Calculated properties

Calculations on KBa2Al2F11 [I4/mmm, No. 139] with r2SCAN yield a cell volume V (Z = 2) of 497.0 Å³. With r2SCAN, we obtain for InSc4N5 [R-3m, No. 166] a cell volume V (hexagonal axes) of 348.8 Å³ and a number of formula units Z of 3. Calculations on YScPd4Sn2 [R-3m, No. 166] with PET-OMAD-S (machine-learned potential) yield a cell volume V (hexagonal axes, Z = 3) of 430.8 Å³. Calculations on Ba16ZrSn7S32 [P1, No. 1] with r2SCAN+rVV10 yield a cell volume V of 1610 Å³ and a number of formula units Z of 1. With r2SCAN, we obtain for Ca3N2 (calcium nitride) [F-43m, No. 216] a cell volume V of 1516 Å³ and a number of formula units Z of 16. With PBEsol, we obtain for ScS (scandium monosulfide) [P63/mmc, No. 194] a cell volume V of 69.43 Å³ and a number of atoms in the cell of 4. With Stillinger-Weber (force field), we obtain for Zn2SSe [P-4m2, No. 115] a cell volume V of 85.90 Å³, a number of formula units Z of 1 and a volume per atom of 21.48 Å³. Calculations on Ca3YO4 [I4/mmm, No. 139] with r2SCAN yield a cell volume V (16 atoms) of 219.0 Å³. With PBEsol, we obtain for AgZnPSO3 [P1, No. 1] a cell volume V (Z = 1) of 109.8 Å³. Calculations on D023 zirconium trialuminide [I4/mmm, No. 139] with BEEF-vdW yield a cell volume V of 278.6 Å³ and a number of formula units Z of 4. Calculations on Ni4NbWAl6 [C2/m, No. 12] with r2SCAN yield a cell volume V of 320.0 Å³ and a number of atoms in the cell of 24. Calculations on Ni3Al5 [C2/m, No. 12] with PET-OMat-S (machine-learned potential) yield a cell volume V of 213.0 Å³ and a number of formula units Z of 2. With PET-OMAD-S (machine-learned potential), we obtain for In2Ga5P2Sb5 [Cm, No. 8] a cell volume V of 764.1 Å³ and a number of formula units Z of 2. With r2SCAN, we obtain for Al2PAs [Pmn21, No. 31] a cell volume V of 346.2 Å³ and a number of formula units Z of 4. With r2SCAN+rVV10, we obtain for Zn2AlO2(AsO4) [Pbcm, No. 57] a cell volume V of 832.0 Å³ and a number of atoms in the cell of 80. Calculations on Ti2VB6 [P6/mmm] with LDA yield a cell volume V of 71.70 Å³ and a number of atoms in the cell of 9. Calculations on AgNbWO6 [R3, No. 146] with PBE yield a cell volume V (hexagonal axes, 27 atoms) of 362.2 Å³. Calculations on BaAlGeH [P3m1, No. 156] with PBEsol yield a cell volume V of 82.81 Å³ and a number of formula units Z of 1. Calculations on Mg2ZrO4 [C2/m] with rigid-ion Morse (force field) yield a cell volume V (14 atoms) of 177.1 Å³. With HSE06+D3, we obtain for HgCd4S5 [R3m, No. 160] a cell volume V (hexagonal axes) of 737.4 Å³, a number of formula units Z of 3 and a volume per atom of 24.58 Å³. With r2SCAN, we obtain for TiIr4Ga3 [Pmma, No. 51] a cell volume V (16 atoms) of 225.9 Å³ and a volume per atom of 14.12 Å³. With vdW-DF-C09, we obtain for Y2In [P63/mmc, No. 194] a cell volume V of 163.5 Å³ and a number of formula units Z of 2. With LDA, we obtain for SrCa2PbTeSe3 [Pm, No. 6] a cell volume V (8 atoms) of 222.9 Å³ and a volume per atom of 27.87 Å³. Calculations on YTlS2 [R-3m] with PBEsol yield a cell volume V (hexagonal axes) of 300.7 Å³, a number of formula units Z of 3 and a volume per atom of 25.06 Å³. With r2SCAN, we obtain for palladinite (palladium(II) oxide) a cell volume V of 50.16 Å³, a number of formula units Z of 2 and a volume per atom of 12.54 Å³. Calculations on TaZrCN [Pmm2] with r2SCAN-L yield a cell volume V of 93.20 Å³ and a number of formula units Z of 2. Calculations on D022 titanium trialuminide [I4/mmm, No. 139] with r2SCAN yield a cell volume V of 125.0 Å³ and a number of formula units Z of 2. With PET-OMat-S (machine-learned potential), we obtain for SrNiZnAl2 [I4mm, No. 107] a cell volume V of 194.6 Å³ and a number of atoms in the cell of 10. Calculations on W4VB6 [Cmmm] with r2SCAN yield a cell volume V (22 atoms) of 213.4 Å³ and a volume per atom of 9.699 Å³. With PBEsol, we obtain for VPtNi [Imm2, No. 44] a cell volume V (Z = 2) of 75.89 Å³. With PBEsol, we obtain for Rb4KAgTe2H2 [I4/mmm, No. 139] a cell volume V (Z = 2) of 607.1 Å³. With MACE-MPA-0 (machine-learned potential), we obtain for TaPd9InGa [I4/mmm, No. 139] a cell volume V of 756.7 Å³ and a number of atoms in the cell of 48.